Simulation summary

| crystal | symmetry | method | remark | result |
|---|---|---|---|---|
| Pd-Au-Cu-Sn compound Pd2AuCuSn4 | P-3m1, no. 164 | DFT-PBEsol | - | unit cell volume 159.6 Å³; number of atoms in the cell 8 |
| ScTiGe | P-62m | DFT-r2SCAN | - | cell volume V 167.5 Å³; number of formula units Z 3 |
| Al2Se3 | Cc | DFT-PBEsol | - | unit cell volume 491.0 Å³; number of formula units Z 4 |
| pseudobrookite-type Sc2TiO5 | - | r2SCAN+D3(BJ) | - | conventional cell volume 396.4 Å³; number of formula units Z 4 |
| Tc3Pd | P63/mmc | DFT-r2SCAN | - | cell volume 114.2 Å³; number of atoms in the cell 8 |
| Ag2HgSiS2Se2 | Fmm2 | DFT (LDA) | - | cell volume 721.7 Å³; number of formula units Z 4 |
| indium iron fluoride InFeF6 | P-1, no. 2 | DFT-HSE06 | - | unit cell volume 119.7 Å³; number of formula units Z 1 |
| Ta-Nb compound TaNb2 | Cmcm, no. 63 | BLYP | - | unit cell volume 226.1 Å³; number of formula units Z 4 |
| rutile-type CaBr2 | P42/mnm | DFT-r2SCAN | - | cell volume V (Z = 2) 202.7 Å³ |
| thallium sodium fluoride TlNaF2 | R-3m, no. 166 | DFT (LDA) | - | cell volume V (hexagonal axes, Z = 3) 184.1 Å³ |
| Cs-Ag-In compound CsAg2In | Pmmn, no. 59 | DFT-r2SCAN | - | volume of the conventional unit cell (Z = 2) 271.0 Å³ |
| TaMoMn | Imma | SevenNet-l3i5 (machine-learned potential) | - | cell volume (12 atoms) 184.0 Å³ |
| Sc-Ta-Ga compound ScTaGa2 | Pmmm, no. 47 | RPBE | - | unit cell volume (Z = 1) 71.95 Å³; volume per atom 17.99 Å³ |
| Hg3SSe2 | P3m1 | DFT (LDA) | - | conventional cell volume (Z = 2) 324.1 Å³; volume per atom 27.00 Å³ |
| La-Pt compound LaPt | P63/mmc, no. 194 | DFT-PBEsol | - | volume of the conventional unit cell (Z = 2) 102.5 Å³; volume per atom 25.64 Å³ |
| Sr-Pd-Ni compound SrPdNi4 | P-6m2, no. 187 | HSE12s | doubtful: the run may have ended in a false, metastable or unconverged electronic or spin state | conventional cell volume 104.3 Å³; number of atoms in the cell 6 |
| Mg-Ga-Al compound MgGaAl | I4mm, no. 107 | MS-B86bl | - | cell volume V (6 atoms) 111.8 Å³ |
| zinc-blende AlP | F-43m | SCAN | - | cell volume V (8 atoms) 163.7 Å³ |
| Ga3P2Sb | P3m1, no. 156 | DFT-r2SCAN | - | volume of the unit cell (Z = 2) 277.2 Å³ |
| Ca-Ir-Ga compound Ca2Ir2Ga | Immm, no. 71 | DFT-PBEsol | - | volume of the unit cell 199.4 Å³; number of formula units Z 2 |
| Ca5Y2Ge2Si8 | Amm2 | DFT-r2SCAN | - | volume of the conventional unit cell 731.7 Å³; number of atoms in the cell 34; volume per atom 21.52 Å³ |
| PbS2 | Pnnm | r2SCAN+rVV10 | - | volume of the conventional unit cell 165.1 Å³; number of formula units Z 2 |
| lead vanadium oxide PbV2O6 | P-31m, no. 162 | CHGNet 0.3.0 (machine-learned potential) | - | unit-cell volume (Z = 1) 120.5 Å³; volume per atom 13.39 Å³ |
| Cu-Ni-Ag-In compound CuNiAgIn2 | Cm, no. 8 | DFT-HSE06 | - | volume of the conventional unit cell (10 atoms) 177.0 Å³ |